Simulation summary

## triclinic TiGeSe$_{6}$ (space group P-1), zirconium dopant on a titanium site, 1 out of 4
HSE06+D3(BJ) results
calculated widest band gap in the vicinity of the Fermi level: 0.750 eV
calculated occupied-unoccupied gap: 0.750 eV

## triclinic Cu$_{8}$Zn$_{4}$Sn$_{4}$TeS$_{11}$Se$_{4}$ (space group P1)
r²SCAN results
calculated widest band gap in the vicinity of the Fermi level: 0.310 eV
calculated occupied-unoccupied gap: 0.310 eV

## AgC6F5 (space group Cmcm), B substituting for C (site 1 of 4), 8.33% B
ωB97X results
remark: doubtful
calculated widest band gap in the vicinity of the Fermi level: 5.885 eV

## tetragonal AgZn$_{2}$AlS$_{4}$ (space group I-42m), cadmium dopant on a zinc site, 1 out of 8
HSE12s results
calculated widest band gap in the vicinity of the Fermi level: 3.151 eV
calculated occupied-unoccupied gap: 3.151 eV

## Ga3Al4As7 (space group R3), neutral As vacancy (site 3 of 3), 28-atom cell
HSE06 results
calculated widest band gap in the vicinity of the Fermi level: 1.705 eV
calculated occupied-unoccupied gap: 0.000 eV

## 2H-GaAs, bromine dopant on an arsenic site, 1 out of 24
HSE06 results
calculated widest band gap in the vicinity of the Fermi level: 1.179 eV
calculated occupied-unoccupied gap: 0.000 eV
expt.: undoped GaAs (phase not stated): band gap = 1.4 eV (direct, absorption edge)

## Na2AgSbBr6 (space group R3), neutral Ag vacancy, 40-atom cell
LDA results
calculated widest band gap in the vicinity of the Fermi level: 1.741 eV
calculated occupied-unoccupied gap: 0.000 eV

## monoclinic Mg$_{2}$Cd$_{2}$Se$_{3}$Te (space group Cm), copper dopant on a cadmium site (next to 4 Se), 1 out of 8
DD-RSH-CAM results
remark: doubtful
calculated widest band gap in the vicinity of the Fermi level: 2.020 eV
calculated occupied-unoccupied gap: 2.020 eV

## orthorhombic AuI (space group Fddd)
r²SCAN results
calculated widest band gap in the vicinity of the Fermi level: 2.204 eV
calculated occupied-unoccupied gap: 2.204 eV

## LuTaO4 (space group P2/c), P substituting for O (4-fold site), 1 in 16
HSE06 results
calculated widest band gap in the vicinity of the Fermi level: 1.857 eV
calculated occupied-unoccupied gap: 1.783 eV
net spin magnetisation per cell: 1 μB
largest single-site spin moment (m$_{max}$): 0.482 μB

## orthorhombic Cd$_{7}$ZnS$_{8}$ (space group Imm2)
r²SCAN results
calculated widest band gap in the vicinity of the Fermi level: 0.732 eV
calculated occupied-unoccupied gap: 0.732 eV

## monoclinic Ga$_{3}$Al$_{4}$PAs$_{6}$ (space group Cm), germanium dopant on a gallium site (next to 2 As and 2 P), 1 out of 6
HSE06 results
calculated widest band gap in the vicinity of the Fermi level: 1.258 eV
calculated occupied-unoccupied gap: 0.000 eV

## rhombohedral InGaZnO$_{4}$ (space group R3m), rhenium dopant on a gallium site, 1 out of 4
HSE06 results
calculated widest band gap in the vicinity of the Fermi level: 1.442 eV
calculated occupied-unoccupied gap: 0.942 eV
net spin magnetisation per cell: 4 μB
expt.: undoped InGaZnO4 (phase not stated): band gap = 3.4 eV

## monoclinic AgAuS$_{2}$ (space group P2$_{1}$/c)
GW (G₀W₀@r2SCAN) results
remark: doubtful: the k-points may have missed a band edge, or a crossing of bands
calculated widest band gap in the vicinity of the Fermi level: 1.303 eV
calculated occupied-unoccupied gap: 1.303 eV

## monoclinic CaMgAsO$_{4}$F (space group C2/c), phosphorus dopant on an oxygen site (3-fold site), P doping level: 12.5%
M05-2X results
remark: doubtful
calculated widest band gap in the vicinity of the Fermi level: 4.021 eV

## Ba6HfO8 (space group Fm-3m)
HSE06 results
calculated widest band gap in the vicinity of the Fermi level: 3.728 eV
calculated occupied-unoccupied gap: 3.728 eV

## KZn4P3 (space group #166), As(P) center (6-fold site), 1 in 12
TM results
calculated widest band gap in the vicinity of the Fermi level: 0.483 eV
calculated occupied-unoccupied gap: 0.483 eV

## rhombohedral MgSnF$_{6}$ (space group R-3)
DSH results
calculated widest band gap in the vicinity of the Fermi level: 12.35 eV
calculated occupied-unoccupied gap: 12.35 eV

## Sr2HgO2Br2 (space group C2/m), neutral Sr vacancy, 28-atom cell
HSE06 results
calculated widest band gap in the vicinity of the Fermi level: 2.587 eV
calculated occupied-unoccupied gap: 1.466 eV
net spin magnetisation per cell: 2 μB
largest single-site spin moment (m$_{max}$): 0.818 μB

## orthorhombic InAl$_{3}$PAs$_{3}$ (space group Pmm2), magnesium dopant on an aluminum site (site 3 of 3), 1 out of 12
HSE06 results
calculated widest band gap in the vicinity of the Fermi level: 1.842 eV
calculated occupied-unoccupied gap: 0.000 eV

## monoclinic InGa$_{2}$P$_{3}$ (space group Pm), tellurium dopant on a phosphorus site (site 6 of 6), 1 out of 12
LDA results
calculated widest band gap in the vicinity of the Fermi level: 0.637 eV
calculated occupied-unoccupied gap: 0.000 eV

## triclinic Cd$_{3}$Zn$_{3}$S$_{4}$Se$_{2}$ (space group P1), neutral selenium interstitial, 36 atoms per supercell
DSH results
calculated widest band gap in the vicinity of the Fermi level: 2.501 eV
calculated occupied-unoccupied gap: 2.501 eV

## monoclinic SrMn$_{2}$F$_{6}$ (space group C2/m), chromium dopant on a manganese site, 1 out of 8
r²SCAN results
remark: not the ground state
calculated widest band gap in the vicinity of the Fermi level: 1.611 eV
calculated occupied-unoccupied gap: 1.611 eV

## 2H-AgAlO$_{2}$
HSE06 results
calculated widest band gap in the vicinity of the Fermi level: 2.924 eV
calculated occupied-unoccupied gap: 2.924 eV
expt.: AgAlO2 (β, cristobalite type): band gap = 2.95 eV

## monoclinic CuGa$_{5}$Te$_{8}$ (space group C2)
PBEsol0 results
calculated widest band gap in the vicinity of the Fermi level: 1.419 eV
calculated occupied-unoccupied gap: 1.419 eV

## rhombohedral CuRhF$_{6}$ (space group R-3)
HSE06 results
calculated widest band gap in the vicinity of the Fermi level: 2.735 eV
calculated occupied-unoccupied gap: 0.929 eV
largest single-site spin moment (m$_{max}$): 1.102 μB

## monoclinic Cd$_{2}$Zn$_{3}$S$_{2}$Te$_{3}$ (space group Cm)
HSE06 results
calculated widest band gap in the vicinity of the Fermi level: 0.961 eV
calculated occupied-unoccupied gap: 0.961 eV

## rhombohedral Cd$_{2}$HgSe$_{3}$ (space group R3), neutral cadmium-on-mercury antisite (site 2 of 2), 24 atoms per supercell
HSE06 results
calculated widest band gap in the vicinity of the Fermi level: 1.070 eV
calculated occupied-unoccupied gap: 1.070 eV

## monoclinic Pb$_{5}$SnS$_{6}$ (space group C2/m)
DD-RSH-CAM results
calculated widest band gap in the vicinity of the Fermi level: 0.453 eV
calculated occupied-unoccupied gap: 0.453 eV

## monoclinic Pb$_{2}$ZrTiO$_{6}$ (space group Cm), hydrogen dopant on an oxygen site (next to 2 Zr), 1 out of 18
r2SCAN+rVV10 results
calculated widest band gap in the vicinity of the Fermi level: 2.696 eV
calculated occupied-unoccupied gap: 0.000 eV

## langasite-type Sr$_{3}$Fe$_{3}$Si$_{2}$NbO$_{14}$
OFR2 results
remark: not the ground state
calculated widest band gap in the vicinity of the Fermi level: 0.998 eV
calculated occupied-unoccupied gap: 0.998 eV

## tetragonal CsO$_{4}$Br (space group I4$_{1}$/amd), neutral bromine vacancy, 24 atoms per supercell
DSH results
remark: doubtful
calculated widest band gap in the vicinity of the Fermi level: 3.887 eV